Calculated properties

- Rh2GeAs (space group No. 31): r2SCAN D(E_F) 0.16 per eV per atom
- VPdPt14 (space group No. 123): r2SCAN D(E_F) 1.37 per eV per atom
- ordered LaSn0.5Si0.5 (space group No. 11): r2SCAN D(E_F) 0.57 per eV per atom
- Rh4Pt (space group Immm): r2SCAN D(E_F) 1.36 per eV per atom
- Ba4PtIn (space group P21/m): r2SCAN D(E_F) 0.88 per eV per atom
- CrTaO5 (space group No. 62): r2SCAN+U D(E_F) 0.16 per eV per atom
- Y5Sb4Se (space group No. 71): r2SCAN+rVV10 D(E_F) 0.22 per eV per atom
- Sc2PBr2 (space group No. 164): r2SCAN+rVV10 D(E_F) 0.29 per eV per atom
- Fe7Ir (space group No. 229): r2SCAN D(E_F) 0.72 per eV per atom
- La3IrSb (space group Pnma): r2SCAN+rVV10 D(E_F) 0.81 per eV per atom
- Sc5CoAl4 (space group No. 123): r2SCAN D(E_F) 0.37 per eV per atom
- La2PdTe (space group No. 63): r2SCAN+rVV10 D(E_F) 0.67 per eV per atom